Calculated properties

| compound | symmetry | functional | result |
|---|---|---|---|
| ordered Mg0.4Zn0.6O | Imm2, no. 44 | PET-OMAD-S (machine-learned potential) | unit-cell volume 237.0 Å³; number of atoms in the cell 20 |
| Ga7P2Bi4Sb | R3m, no. 160 | HSE06 | unit-cell volume (hexagonal axes, 42 atoms) 1178 Å³ |
| AlBAs2 | R3m | r2SCAN | unit-cell volume (hexagonal axes, 24 atoms) 437.0 Å³; volume per atom 18.21 Å³ |
| Ta2Co3Si | P6_3/mmc, no. 194 | r2SCAN | unit-cell volume 149.9 Å³; number of atoms in the cell 12 |
| platinum (Pt) | - | PET-OMat-S (machine-learned potential) | unit-cell volume (4 atoms) 62.51 Å³; volume per atom 15.63 Å³ |
| B2 MgY | - | PBE | unit-cell volume 54.88 Å³; number of formula units Z 1 |
| Y2O2(SO4) | C2/c | r2SCAN+D4 | unit-cell volume 420.1 Å³; number of atoms in the cell 36 |
| Lu12AsPS8 | Amm2, no. 38 | HSE06 | unit-cell volume 907.6 Å³; number of formula units Z 2; volume per atom 20.63 Å³ |
| Fe3PbSn | R-3m | PBE | unit-cell volume (hexagonal axes) 513.3 Å³; number of formula units Z 6 |
| Ca2Mn(BO3)2 | P-1, no. 2 | r2SCAN+U | unit-cell volume 118.9 Å³; number of atoms in the cell 11 |
| ZrSn3S8 | C2/m, no. 12 | optB88-vdW | unit-cell volume 563.4 Å³; number of atoms in the cell 24 |
| Ti2Ag3 | I4/mmm, no. 139 | r2SCAN | unit-cell volume 171.8 Å³; number of atoms in the cell 10 |
| dolomite-type LuCr(BO3)2 | - | r2SCAN+U | unit-cell volume (hexagonal axes, 30 atoms) 297.6 Å³; volume per atom 9.920 Å³ |
| Mn2FeCo | Pmm2 | PET-OMat-S (machine-learned potential) | unit-cell volume 41.59 Å³; number of formula units Z 1; volume per atom 10.40 Å³ |
| Sr3CaBi12 | P4/mmm | r2SCAN+rVV10 | unit-cell volume 500.0 Å³; number of formula units Z 1 |
| PtNi2Ge4 | R-3m, no. 166 | MACE-MPA-0 (machine-learned potential) | unit-cell volume (hexagonal axes) 331.1 Å³; number of atoms in the cell 21 |
| Ga7N2P5 | I-4m2 | r2SCAN | unit-cell volume 487.0 Å³; number of atoms in the cell 28; volume per atom 17.39 Å³ |
| Cs6Sr2Si2S8IBr | P2_1, no. 4 | r2SCAN | unit-cell volume (40 atoms) 1394 Å³ |
| Sr6Ag3Te8 | R-3m, no. 166 | r2SCAN | unit-cell volume (hexagonal axes) 3523 Å³; number of formula units Z 6; volume per atom 34.54 Å³ |
| Zn3Ir | I4/mmm, no. 139 | HSE06 | unit-cell volume (8 atoms) 110.7 Å³ |
| TiWGe4 | F222 | r2SCAN+SOC | unit-cell volume 372.4 Å³; number of atoms in the cell 24; volume per atom 15.51 Å³ |
| Nd7AsBr12 | R-3, no. 148 | r2SCAN+rVV10 | unit-cell volume (hexagonal axes, Z = 3) 1948 Å³; volume per atom 32.47 Å³ |
| rock-salt lutetium monosulfide | - | r2SCAN | unit-cell volume 154.1 Å³; number of formula units Z 4 |
| VRuIr6 | P4_332, no. 212 | r2SCAN | unit-cell volume 446.7 Å³; number of atoms in the cell 32 |